monoclinic hafnium oxide, La_Hf-Lu_Hf pair; HSE06 hybrid DFT; binding energy E_b (E_F = E_v + E_g/2, positive means attraction) -0.15 eV; binding energy E_b (n-type limit, E_F = E_c, positive means attraction) -0.15 eV
CaTe₃Y₂ (P-3m1); r2SCAN+rVV10; wavelength of the reflectance dip 510 nm; reflectance at the local minimum of the reflection spectrum 9 %
Na₂O₂Pd (Immm), Naᵢ; r2SCAN with HSE06 band edges (remark: further charges may be stable); 0–0 transition energy for hole capture starting from charge state 0 2.14 eV; Franck–Condon relaxation energy on hole trapping by the 0 charge state 0.89 eV; mean phonon energy E_ph for capture of a hole by the 0 charge state 55 meV; lower bound on the HR factor for hole capture at charge 0 16.2; classical barrier ΔE_b for non-radiative hole capture in the 0 charge state 0.44 eV; peak emission energy E_em for hole capture at charge 0 (if radiative) 1.25 eV
AuBNb (Cmcm); r2SCAN meta-GGA; unscreened free-carrier plasma energy ħω_p 4.89 eV; unscreened plasma energy (minimum over polarisation directions) 3.53 eV; lowest plasmon energy 17.28 eV; opaque-surface solar absorptance α_sol 41 %; VLT (10 nm film) 25 %; spectral width of the hyperbolic regime 0.00 eV
Co₂CuPt₃ (P4/mmm); r2SCAN meta-GGA; NN Co–Pt separation 2.62 Å; NN Pt–Cu separation 2.66 Å
Ca2VO4 (I-42d); HSE06 hybrid DFT; magnitude of the largest V magnetic moment within atomic spheres 0.71 μ_B
SeZr₂ (P6₃/mmc); r2SCAN meta-GGA; density 6.60 g/cm³; decomposition energy ΔE_d (compound minus competing phases) 41 meV per atom; crystal binding energy relative to isolated atoms 5.65 eV per atom; electronic density of states at the Fermi level N(E_F) 0.47 per eV per atom
B₆CrO₁₈Sr₆Y (R-3), temperature: 600 K; r2SCAN+U; κ_L,a 1.3 W/(m K); κ_L,b 1.3 W/(m K); lattice thermal conductivity κ_l in the c direction 1.5 W/(m K)